First-principles data

Compound & Space group & System & experiment & Functional & Remark & Result \\
\hline
Ca4Cu2Al3 & #12 & - & - & r2SCAN meta-GGA & - & color coordinate L* 82; a* 2; b* coordinate in CIELAB colour space 6; CIELAB chroma 7 \\
1L-SnS2 on an Au (111) electrode & - & - & - & r2SCAN+rVV10 & - & work of adhesion W_adh for rigid separation 0.582 J/m^2; monolayer–substrate separation 2.572 Å; WF of the contact 5.266 eV; change in E_vac after adding the 2D layer -0.138 eV \\
Ti4ZnSiN2 & #187 & - & - & r2SCAN meta-GGA & - & bandwidth of hyperbolic dispersion 0.00 eV; average interband contribution to Im(ε) in the 800–2500 nm range 44 \\
V6CrFe2 & #164 & - & - & r2SCAN meta-GGA & - & volume magnetization μ_0M 0.13 T; spin polarization P at the Fermi energy 13 % \\
3R-silver gallium oxide & - & - & - & DFT (PBEsol) & - & electron effective mass m* 0.33 mₑ \\
C15H15Hf & #176 & - & - & r2SCAN+rVV10 shifted to the HSE06 gap & - & static refractive index n(0) 1.93; high-frequency dielectric constant ε_∞ 3.73; refractive index n (λ = 589 nm) 1.99; birefringence Δn at long wavelengths 0.001; Δn at 589 nm 0.003; absorption threshold for vertical transitions at α = 1 μm⁻¹ 3.20 eV \\
NaCuTe & #129 & neutral sodium vacancy, at the Na-rich extreme & - & r2SCAN meta-GGA & - & E_f 1.4 eV \\
BiSbTe2S & #160 & electrons in the conduction band & - & HSE06 + spin-orbit coupling & - & Seebeck coefficient (1e+19 cm⁻³ doping, 900 K) -134 μV/K; Seebeck coefficient (1e+20 cm⁻³ doping, 900 K) -112 μV/K \\
Ho4NiGa12 & Im-3m & - & - & r2SCAN meta-GGA & - & shear elastic modulus 60.7 GPa; elastic modulus 148 GPa; ν 0.22; density ρ 8.48 g/cc; bulk modulus under hydrostatic loading 88.0 GPa; A^U 0.00 \\
CaMnCl6 & - & neutral antisite manganese on the chlorine sublattice in a sheet, 32-atom simulation cell & - & HISS & doubtful: a label or description may not fit the structure that was computed & ionization potential (IP) 8.5 eV \\
ScPuO3 & Pnma & - & - & r2SCAN meta-GGA & - & effective mass of holes in the a direction 11 mₑ; c-axis hole effective mass 26 mₑ; hole effective mass along the b axis 35 mₑ \\
NiPd3In4 & Im-3m & - & - & r2SCAN meta-GGA & - & E_f -0.4 eV atom⁻¹ \\
C & Fd-3m & (110) surface, ending in C over C & C (diamond, Fd-3m): surface energy 5 J/m² (freshly cleaved, rounded value) & r2SCAN meta-GGA & - & surface formation energy 5.6 J/m^2 \\
MgPdSn & #216 & - & - & DFT (PBEsol) & - & bulk modulus K 87 GPa \\
SrRhSi3 & I4mm & - & - & r2SCAN meta-GGA & - & DOS at the Fermi level 0.34 per eV per atom \\
Nb2WSe2S4 & #8 & - & - & r2SCAN+rVV10 & - & V_zz at the Nb nucleus -5.99 ×10²¹ V/m²; Nb-site field-gradient asymmetry parameter 0.14; Nb quadrupolar coupling magnitude 46.3 MHz; highest ν_NQR(Nb) 7.71 MHz; V_zz at the W nucleus -18.2 ×10²¹ V/m²; W-site field-gradient asymmetry parameter 0.08 \\